{"compound": "LiFe2GaRh2O8", "space_group": "P212121", "method": "Boltzmann equation in r2SCAN+U", "remark": "without scattering by spins", "ratio of the best direction's lattice thermal conductivity to the worst's at 300 K by the Boltzmann equation in r2SCAN+U": 1.10, "lattice thermal conductivity in its worst direction at 300 K by the Boltzmann equation in r2SCAN+U [W/(m K)]": 17.87, "mean lattice thermal conductivity at 300 K by the Boltzmann equation in r2SCAN+U [W/(m K)]": 18.56, "mean lattice thermal conductivity in r2SCAN+U at 300 K in grains of 50 nm [W/(m K)]": 4.7}